{"formula": "CoVAsO6", "sg": "Cc", "xc": "GGA-PBEsol", "remark": "another spin order may be lower", "net moment per formula unit [μB]": 3.00}
{"formula": "orthorhombic Co1 Mn1 N1", "sg": "Pnma", "xc": "LDA", "remark": "another spin order may be lower", "total spin moment [μB/formula unit]": 3.07}
{"formula": "monoclinic Mg1 Mn1 O2 Se2 Sr2", "sg": "Cm", "xc": "HSEsol", "magnetic moment [μB/formula unit]": 0.00}
{"formula": "tetragonal Al6 Cr1 Hf1", "sg": "P4/mmm", "xc": "TASK", "remark": "other calculations of this phase find no net moment", "magnetic moment per formula unit [μB]": 2.49}
{"formula": "trigonal Fe8 Ni3 Pt1", "sg": "P3̄m1", "xc": "GGA-PBE", "remark": "another spin order may be lower", "total spin moment per formula unit [μB]": 22.98}
{"formula": "orthorhombic Na2 O7 Pu2 Rb1", "sg": "Cmcm", "xc": "r²SCAN", "magnetic moment [μB per formula unit]": 5.00}
{"formula": "Fe4Al3", "sg": "I4/mmm", "xc": "LDA", "remark": "other calculations of this phase find no net moment", "total spin moment per formula unit [μB]": 8.64}
{"formula": "Ti2W2AlC3", "sg": "P-6m2", "xc": "r²SCAN", "net magnetic moment [μB/formula unit]": 0.00}
{"formula": "rhombohedral Fe7 Re6", "sg": "R3̄m", "xc": "HSE", "remark": "another spin order may be lower", "magnetic moment [μB/formula unit]": 22.19}
{"formula": "RuSF", "sg": "P3m1", "xc": "r²SCAN", "remark": "another spin order may be lower", "total magnetic moment [μB per formula unit]": 0.85}
{"formula": "orthorhombic Ga2 Mn6 Si3 Sn1", "sg": "Cmmm", "xc": "r²SCAN", "remark": "doubtful: it relaxed to a cell whose proportions differ from the given one's by over 8%; another spin order may be lower", "net moment per formula unit [μB]": 17.59}
{"formula": "trigonal Cl6 In1 Na1 Np1", "sg": "P3̄1c", "xc": "r2SCAN+rVV10", "net magnetic moment per formula unit [μB]": 3.00}
{"formula": "Ag2GaAl3", "sg": "P-3m1", "xc": "r²SCAN", "total magnetic moment [μB per formula unit]": 0.00}
{"formula": "orthorhombic Al2 Eu1 O6 Y1", "sg": "Pmc2₁", "xc": "GGA-PBE", "magnetic moment [μB per formula unit]": 6.0}
{"formula": "Ho4PtCd", "sg": "F-43m", "xc": "r²SCAN", "remark": "4f moments left out", "magnetic moment [μB/formula unit]": 0.00}
{"formula": "hexagonal Ge1 Ta2 V3", "sg": "P6₃/mmc", "xc": "r2SCAN+rVV10", "total spin moment [μB per formula unit]": 0.00}